Calculated properties

compound; space group; functional; DOS(EF) [per eV per atom]
Pd5Si2Y; Immm; DFT (r2SCAN); 0.38
ScHfAg6; Pmm2; DFT (r2SCAN); 0.45
In2Pt3Sc2; C2/m; DFT (r2SCAN); 0.48
Hf2Ir3Sc; P4/mmm; DFT (r2SCAN); 0.53
Pd6GaAs; P4/mmm; DFT (r2SCAN); 0.36
Ge2IrLaZn; I-4m2; DFT (r2SCAN); 0.47
Sc3Hf5P8; R-3m; DFT (r2SCAN); 0.36
Au2TaV2; I4/mmm; DFT (r2SCAN); 0.57